First-principles data

Crystal  Symmetry  Functional  Result
Rb₂NaGaAs₂  Ibam  rev-vdW-DF2  conventional cell volume (24 atoms) 699.6 Å³; volume per atom 29.15 Å³
CaMgSi  Pnma  AM05  unit cell volume 267.8 Å³; number of formula units Z 4; volume per atom 22.32 Å³
YCu₂GeSi  I4mm  HSE06 hybrid DFT  conventional cell volume 162.9 Å³; number of atoms in the cell 10
Cd₃N₂  P-3m1  r2SCAN meta-GGA  volume of the conventional unit cell 75.64 Å³; number of atoms in the cell 5
Zn2SiTe4  I-4  r2SCAN meta-GGA  volume of the conventional unit cell 416.6 Å³; number of formula units Z 2
Ti₃VO₈  C2/m  SevenNet-0 (machine-learned potential)  cell volume V 255.2 Å³; number of atoms in the cell 24
BaGa₂SiSe₆  P1  DFT (PBE)  volume of the conventional unit cell (10 atoms) 277.6 Å³
Mg₂ZnCdHf₂O₈  Imm2  PBE0  unit-cell volume 343.8 Å³; number of atoms in the cell 28
Mg₂BeZn₂Te₅  I-4m2  DFT (PBEsol)  unit-cell volume (Z = 2) 573.6 Å³; volume per atom 28.68 Å³
NaAgBr₂  Pmmn  r2SCAN meta-GGA  unit cell volume 242.4 Å³; number of formula units Z 2
ScAuSn  P-62m  HSE06 hybrid DFT  unit cell volume (Z = 3) 189.5 Å³
GeSnO₄  Cmmm  MS2  unit-cell volume 129.8 Å³; number of atoms in the cell 12
TiAu₂  P4/nmm  DFT (PBEsol)  cell volume (6 atoms) 99.98 Å³; volume per atom 16.66 Å³
CsKCdSe₂  P-4m2  vdW-DF-C09  volume of the conventional unit cell (Z = 1) 173.2 Å³
Y2OS2  P21/c  r2SCAN meta-GGA  unit-cell volume (Z = 4) 386.4 Å³
TiV₃Co₄Si₄  Pm  DFT (PBEsol)  conventional cell volume (Z = 1) 142.8 Å³; volume per atom 11.90 Å³
zircon-type ScPO₄  -  r2SCAN meta-GGA  volume of the conventional unit cell (Z = 4) 251.8 Å³
La₂InSi  Amm2  r2SCAN meta-GGA  volume of the conventional unit cell 236.4 Å³; number of atoms in the cell 8
SnPtS₂Se₂  C2/m  SevenNet-0+D3(BJ) (machine-learned potential)  unit cell volume 263.7 Å³; number of formula units Z 2
GeSi₃  R3m  DFT (PBEsol)  unit cell volume (hexagonal axes) 247.6 Å³; number of formula units Z 3
SnTe₂O₆  Pa-3  AM05  conventional cell volume 627.8 Å³; number of atoms in the cell 36
GaAl₅PSb₃As₂  Pm  DFT (PBE)  unit cell volume (12 atoms) 314.8 Å³; volume per atom 26.24 Å³
AgW  Pm-3m  r2SCAN meta-GGA  unit cell volume (Z = 1) 32.70 Å³; volume per atom 16.35 Å³
MgSn₃O₄  Amm2  PBE+D3(BJ)  volume of the unit cell 274.9 Å³; number of formula units Z 2